{"compound": "C2TaZr", "space_group": "P4/mmm", "method": "PET-OMAD-S (machine-learned potential)", "volume [Å³ per atom]": 11.7}
{"compound": "(001)-oriented Sn2Y surface", "space_group": "Cmcm", "method": "PBE", "surface energy [J/m²]": 0.90}